Simulation summary

RbLaCdO3 in P21/m, #11
functional: r2SCAN
energy above the hull (EAH): 88 meV/atom
cohesive energy per atom: 4.59 eV per atom
mass density: 5.36 g/cm3

CaCrMnP2 in I-4m2
functional: HSE06
remark: doubtful: it relaxed to a cell whose proportions differ from the given one's by over 8%
formation enthalpy: -0.6 eV per atom

RhPd4Au in C2/m
functional: r2SCAN
zz component of the Rh electric-field-gradient tensor in its principal axis system: 2.13 ×10²¹ V/m²
quadrupole asymmetry parameter for rhodium: 0.51

SrNiSn2 in Pnma, #62
functional: r2SCAN
D(EF) with spin-orbit interaction: 0.41 per eV per atom

RbBr3 in P-1, #2
functional: HSE06
mass density: 2.980 g/cm3
mean nearest-neighbour distance: 2.779 angstrom
unit-cell parameter a: 6.993 angstrom
unit-cell parameter b: 7.115 angstrom
cell length c: 8.515 angstrom
average distance from the Rb site to its 8 nearest neighbors: 3.607 angstrom

YRh2In in Fm-3m, #225
functional: r2SCAN
real part of the dielectric function at 633 nm: 2.3
optical dielectric constant (imaginary part, 633 nm): 11

MoRh2Cu in Pmmn, #59
functional: r2SCAN
elastic shear modulus: 92.6 GPa
elastic modulus: 248 GPa
Poisson's ratio: 0.34
mass density: 11.2 g/cm3
bulk modulus B: 260 GPa
elastic anisotropy index Aᵁ: 0.38

CeCuAsH in P-3m1, #164
functional: r2SCAN
orbital-resolved DOS at EF for Ce 5d (eV⁻¹ per Ce atom): 0.014
orbital-resolved DOS at EF for Ce 4f (eV⁻¹ per Ce atom): 0.47
orbital-resolved DOS at EF for Cu 3d (eV⁻¹ per Cu atom): 0.007
orbital-resolved DOS at EF for As 4s (eV⁻¹ per As atom): 0.00
orbital-resolved DOS at EF for As 4p (eV⁻¹ per As atom): 0.005
orbital-resolved DOS at EF for H 1s (eV⁻¹ per H atom): 0.001

Cr2(PO4)I in P21/c, #14
functional: r2SCAN+U shifted to the HSE06 gap
index of refraction at 589 nm along a principal axis tilted 3° from a: 1.91
principal refractive index at 589 nm (3° from b): 1.99
refractive index at 589 nm nearly normal to the ab plane: 2.03

Ba2Lu(BO3)2Cl in P21/m, #11
functional: r2SCAN
me* (DOS): 1.4 mₑ
conduction band effective density of states Nc at room temperature: 4.2e+19 per cm³
energy difference between the first and second conduction bands: 0.01 eV
mh: 3.8 mₑ
hole DOS mass mdh: 4.9 mₑ
effective DOS Nv (T = 300 K): 2.7e+20 per cm³

ordered Nb0.5Ta0.5Mo2 in Cmmm, #65
functional: PBEsol
minimum optical phonon frequency ω_min at the Γ point (imaginary modes negative): 163.2 cm-1

ZrZnAl4 in Cmmm
functional: r2SCAN
plasma energy: 4.36 eV
Fermi-surface rms average of vF: 5.41 ×10⁵ m/s
resistivity–mean free path product (ρλ): 15.2 ×10⁻¹⁶ Ω m²
ωp,min: 3.50 eV
ωp,max: 5.17 eV
resistivity–mean free path product along the best axis: 11.7 ×10⁻¹⁶ Ω m²

YPS in P4/nmm, #129
functional: r2SCAN
Im ε_inter at ħω = 0.5 eV: 1.3
Im ε_inter at ħω = 0.75 eV: 2.5
Im ε_inter at ħω = 1 eV: 1.7
Im ε_inter at ħω = 1.25 eV: 1.2
Im ε_inter at ħω = 1.5 eV: 15
Im ε_inter at ħω = 2 eV: 5.2

Sr2MgGe2O7 in P-421m, La on Sr's site, in the growth that favours it most
functional: r2SCAN with HSE06 band edges
formation energy for EF in the middle of the band gap: -0.75 eV

GeRuS in Pmn21, #31, conduction electrons
functional: HSE06 + spin-orbit coupling
thermoelectric power (TEP) at room temperature with doping of 1e+18 per cubic centimetre: -522 μV K⁻¹
thermoelectric power (TEP) at room temperature with doping of 1e+19 per cubic centimetre: -327 μV K⁻¹
thermoelectric power (TEP) at room temperature with doping of 1e+20 per cubic centimetre: -156 μV K⁻¹
thermoelectric power (TEP) at room temperature with doping of 1e+21 per cubic centimetre: -58 μV K⁻¹

CsCeCrO4 in Imma
functional: r2SCAN+U
magnetization M: 0.4 μB/atom

Ca2MgBr6 in C2/m, #12
functional: r2SCAN+rVV10
hole effective mass along [10−1]: 0.57 mₑ
hole mass along an axis tilted 25° from [101]: 3.1 mₑ
hole effective mass along [010]: 3.2 mₑ

YAu3 in Pmmn, #59
functional: BLYP
formation enthalpy: -0.8 eV per atom

Sn5Se4 in P21/c, #14, (001) face, outermost layer Sn, subsurface Se, from the bulk band edges
functional: r2SCAN+rVV10
surface ionisation energy: 4.8 eV

La3CrWO6S3 in P63/m, #176, (11-20) face, outermost layer half a plane of La, subsurface S, from the bulk band edges
functional: r2SCAN
surface ionisation energy: 4.1 eV

ScMgHf2N in P4/mmm, #123
functional: r2SCAN
reflectivity (450 nm): 52 %
reflectivity (550 nm): 48 %
reflectivity (633 nm): 46 %
reflectivity (650 nm): 47 %

mullite-type Bi2Fe4O9
functional: PBE+U
remark: in its own antiferromagnetic order
magnetization M: 0.0 μB/atom

Ca2LaMg5 in I4/mmm
functional: r2SCAN
remark: metallic, and in good metals electrons carry most of the heat
Pugh's ductility index (B/G): 1.79
compressional wave velocity: 4.71 km s⁻¹
shear sound velocity: 2.66 km s⁻¹
average elastic wave velocity vm: 2.96 km s⁻¹
ΘD: 287 K
κ_min: 0.59 W/(m K)

Ca2Ru2O7 in Ima2
functional: r2SCAN and HSE06
highest electromechanical coupling k² in the thickness-shear mode: 0.4 %
maximum e31,f of a clamped film: 0.21 C m⁻²
highest piezoelectric harvester figure of merit: 0.16 GPa